Simulation summary

[PBEsol+SOC] YAgSn intermetallic in P63mc: Tc (μ* = 0.10) = 0.00 K, Tc (μ* = 0.16) = 0.00 K
[r2SCAN] Nb2Sn intermetallic in I4/mmm: Tc (μ* = 0.10) = 0.00 K, Tc (μ* = 0.16) = 0.00 K
[r2SCAN] calcium rhodium silver nitride (Ca2RhAgN) in P4/mmm: Tc (μ* = 0.10) = 0.00 K, Tc (μ* = 0.16) = 0.00 K
[r2SCAN] LaPd2Ga3 intermetallic in P6/mmm: Tc (μ* = 0.10) = 1.9 K, Tc (μ* = 0.16) = 0.66 K
[r2SCAN] ZrTi3Sb2P2 in P3m1: Tc (μ* = 0.10) = 0.00 K, Tc (μ* = 0.16) = 0.00 K
[PBEsol+SOC] ThCoGa in P-62m: Tc (μ* = 0.10) = 0.45 K, Tc (μ* = 0.16) = 0.00 K
[r2SCAN] ruthenium silicide (Ru2Si) in Pnma: Tc (μ* = 0.10) = 1.6 K, Tc (μ* = 0.16) = 0.36 K
[PBEsol+SOC] BaIr2P2 in I4/mmm: Tc (μ* = 0.10) = 3.1 K, Tc (μ* = 0.16) = 1.3 K
[r2SCAN] strontium rhodium phosphide (SrRh2P2) in I4/mmm: Tc (μ* = 0.10) = 3.5 K, Tc (μ* = 0.16) = 1.4 K
[PBEsol+SOC] calcium gold indium germanide (Ca3AuIn3Ge2) in P-62m: Tc (μ* = 0.10) = 0.00 K, Tc (μ* = 0.16) = 0.00 K
[PBEsol+SOC] lanthanum iridium arsenide (LaIrAs) in I41md: Tc (μ* = 0.10) = 5.5 K, Tc (μ* = 0.16) = 3.4 K
[r2SCAN] HfAg in P4/nmm: Tc (μ* = 0.10) = 0.00 K, Tc (μ* = 0.16) = 0.00 K